First-principles data

Crystal; Symmetry; Method; Formation energy from the elements [eV/atom]
ordered Mg4.5Zn0.5Ga; P4/mmm; r2SCAN meta-GGA; -0.05